Calculated properties

* β-PbO [Pbcm]: r2SCAN+rVV10 unit-cell volume (8 atoms) 153.8 Å³
* MgZn2P2 [P-3m1]: HSE06 hybrid DFT unit cell volume (Z = 1) 87.39 Å³
* InGa4AlN6 [P3m1]: PET-OMAD-S (machine-learned potential) volume of the conventional unit cell 142.6 Å³, number of atoms in the cell 12, volume per atom 11.89 Å³
* BiSbTe3 [Immm]: DFT (PBE) volume of the unit cell 668.3 Å³, number of formula units Z 4
* monoclinic ScAs3O9 [Cc]: r2SCAN meta-GGA cell volume V 767.0 Å³, number of formula units Z 4
* montroydite (mercuric oxide): r2SCAN+D3(BJ) unit cell volume (Z = 4) 129.8 Å³, volume per atom 16.22 Å³
* tetragonal silver indium tin selenide AgInSnSe4 [I-4]: r2SCAN+SOC unit-cell volume 401.5 Å³, number of atoms in the cell 14
* orthorhombic ZrGe3O8 [C222]: PET-OMat-S (machine-learned potential) cell volume V 283.0 Å³, number of atoms in the cell 24
* Bi2Ge2Po2Te3 [P3m1]: r2SCAN+D4 volume of the conventional unit cell (9 atoms) 290.1 Å³
* tetragonal barium calcium titanium oxide Ba3CaTi4O12 [I4mm]: r2SCAN+rVV10 volume of the unit cell 502.0 Å³, number of formula units Z 2
* tetragonal Pd3AgAuZn4Al [P4mm]: r2SCAN+rVV10 cell volume V (10 atoms) 144.4 Å³
* rhombohedral Nb-W compound NbW3 [R-3m]: PET-OMat-S (machine-learned potential) cell volume (hexagonal axes) 199.3 Å³, number of atoms in the cell 12
* trigonal scandium silver selenide ScAgSe2 [P-3m1]: r2SCAN meta-GGA unit-cell volume (Z = 1) 87.27 Å³
* Co4TiZrSi4 [C2/m]: DFT (PBE) cell volume 266.3 Å³, number of atoms in the cell 20
* monoclinic calcium tin platinum oxide Ca2SnPtO6 [C2/m]: r2SCAN meta-GGA volume of the unit cell 238.0 Å³, number of atoms in the cell 20
* RbTlTe2 [I-4]: r2SCAN+rVV10 volume of the unit cell 1156 Å³, number of atoms in the cell 32